Simulation summary

With r2SCAN+U, we obtain for MgCrBO4 (Pnma) (at 600 K) a phonon thermal conductivity (κ$_{ph}$) of 9.8 W/(m K), an isotopically pure lattice thermal conductivity of 10 W/(m K), a lattice thermal conductivity including grain-boundary scattering (100 nm grains) of 7.4 W/(m K), a lattice thermal diffusivity α$_L$ of 2.5 mm²/s, an isochoric heat capacity Cv of 3.94 MJ/(m³ K) and a heat-capacity-weighted anharmonic phonon linewidth as a percentage of frequency of 1.8.
Calculations on Nb$_2$WSi$_3$C$_6$ (P3m1, #156) (+6.75% shear, axes [11-20] and [0001]) with PBEsol (remark: doubtful: the average over energy may be far from the value at the Fermi level itself, and can even change the other way) yield a DOS within ~0.4 eV of E$_F$ of 0.365 states/eV per atom.
With r2SCAN+U, we obtain for BiCoSnO5 (C2/c) a separation of the two highest valence bands in the VBM spin channel of 0.00 eV.
Calculations on LaMgPt (Pnma) with r2SCAN yield a λ$_{dip}$ (reflectance) of 400 nm and a reflectance at the dip of 37 %.
With r2SCAN+rVV10 with HSE06 band edges, we obtain for rhombohedral SrZrN$_2$ (10-14) on top of cubic GaAs (110) a band offset VBM(film) − VBM(substrate) of 0.223 eV and a band offset CBM(film) − CBM(substrate) of 0.0643 eV.
Calculations on ordered Ba$_{0.5}$Sr$_{0.5}$LaSe$_2$ (P2/m, #10) with r2SCAN+rVV10 yield a Re ε$_r$ at 633 nm wavelength of 1.1 and an Im(ε) at 633 nm of 1.9.
Calculations on Fe2HfSi (Cmcm) with r2SCAN yield a Fe 3d electron count per atom (filled states) of 6.8, a centre of gravity of the occupied Fe 3d states with respect to the Fermi energy of -2.40 eV, a Hf 5d electron count per atom (filled states) of 3.2, a centre of gravity of the occupied Hf 5d states with respect to the Fermi energy of -2.32 eV, a Si 3p electron count per atom (filled states) of 3.2 and a centre of gravity of the occupied Si 3p states with respect to the Fermi energy of -3.91 eV.
With r2SCAN, we obtain for CaMgGa$_2$Al$_2$ (P-3m1, #164) (remark: metallic, and in good metals electrons carry most of the heat) a bulk-to-shear modulus ratio of 1.67, a longitudinal sound velocity of 5.16 km s⁻¹, a transverse acoustic velocity of 2.98 km s⁻¹, an average sound velocity of 3.31 km s⁻¹, a characteristic Debye temperature Θ of 363 K and a minimum lattice thermal conductivity of 0.84 W/(m K).
With r2SCAN, we obtain for In3AsO7 (C2221) an average Bader volume per In atom of 11.6 Å^3, an average Bader volume per As atom of 5.8 Å^3 and an average Bader volume per O atom of 12.0 Å^3.
Calculations on Zr6SnTe (Pm-3) with r2SCAN yield a Zr 4d electron count per atom (filled states) of 3.2, a centre of gravity of the occupied Zr 4d states with respect to the Fermi energy of -1.46 eV, a Sn 5s electron count per atom (filled states) of 1.3, a centre of gravity of the occupied Sn 5s states with respect to the Fermi energy of -8.19 eV, a Sn 5p electron count per atom (filled states) of 3.0 and a centre of gravity of the occupied Sn 5p states with respect to the Fermi energy of -2.95 eV.
Calculations on CuZn (110)/CuAlO$_2$ (01−12) with r2SCAN+rVV10 (remark: this method failed its lab check) yield a reversible work per unit area to separate the interface into two free surfaces of 0.97 J m-2, an interfacial work of adhesion (bounded above by 2γ of the metal) of 0.97 J m-2 and a contact angle (CA) of 113 °.
Calculations on cubic CdTe (111)B on top of trigonal CaMg$_2$Sb$_2$ (0001) with r2SCAN+rVV10 with HSE06 band edges yield a band offset VBM(film) − VBM(substrate) of -0.703 eV and a band offset CBM(film) − CBM(substrate) of -0.586 eV.
With r2SCAN, we obtain for SmMnSbO (P4/nmm, #129) (remark: 4f levels left out) a formation energy relative to the convex hull of 0.0 meV atom⁻¹, a density of 7.01 g cm⁻³, a total moment (4f moments not included) of 0.00 μB per formula unit and a spin-orbit-corrected formation energy per atom of -1.943 eV atom⁻¹.
With r2SCAN+rVV10, we obtain for SnHgCu2SSe3 (Cm) a calculated energy gap between occupied and unoccupied states of 0.000 eV.
With r2SCAN, we obtain for Sr5Ga6O14 (P21/c) a dω_max/dP of 7.8 cm-1/GPa, a Gruneisen parameter of the highest phonon mode of 0.96, a min. Grüneisen γ (modes ≥ 50 cm-1) of -0.2 and a volumetric elastic modulus of 94 GPa.
With r2SCAN, we obtain for FeO$_2$I (C2/m, #12) a DOS within ~0.4 eV of E$_F$ of 0.409 states/eV per atom and a largest local magnetic moment (spin contribution) of 3.896 μ_B.
Calculations on the 121Sb Mössbauer spectrum of Pt9Ga2Sb (P4/mmm) with r2SCAN yield a δ$_{IS}$ (Sb, rel. to InSb) of 0.36 mm/s, a quadrupolar coupling constant at the Sb nucleus of -1.80 mm/s, a main component V$_{zz}$ of the EFG tensor at Sb of 4.11 ×10²¹ V/m² and an EFG asymmetry (Sb) of 0.00.
With r2SCAN+rVV10, we obtain for Cs2Ce2USe6 (C2/m) a shortest U–Se distance of 2.85 angstrom, a shortest Ce–Se distance of 2.98 angstrom and a shortest Cs–Se distance of 3.62 angstrom.
With r2SCAN, we obtain for Ni$_6$GaSe$_2$ (I4mm, #107) a main component V$_{zz}$ of the EFG tensor at Ga of -1.28 ×10²¹ V/m², an EFG asymmetry (Ga) of 0.01, a magnitude of the Ga quadrupole coupling constant of 5.30 MHz and a max. NQR freq. (Ga) of 2.65 MHz.
With r2SCAN+rVV10, we obtain for a TaN (10-11) (P-6m2)/rhombohedral KErTe$_2$ (0001) stack a minimum distance across the interface d$_{min}$ of 3.17 angstrom and a potential step due to the interface dipole of 2.47 eV.
With r2SCAN, we obtain for HfTi2Mn9 (C2/m) a resistivity × MFP, worst axis of 61.5 ×10⁻¹⁶ Ω m².
Calculations on SrThP$_2$ (I4$_1$/amd, #141) with r2SCAN yield a high-frequency dielectric constant ε$_∞$ (r2SCAN) of 11.33.
Calculations on Ta2Nb3 (I4/mmm) with HSE06 yield a frequency of the lowest Γ-point optical mode (negative values denote imaginary frequencies) of 56.61 1/cm.
With PET-OMat-S (machine-learned potential), we obtain for CrMn2Pt (Fm-3m) a formation enthalpy of -0.14 eV atom⁻¹.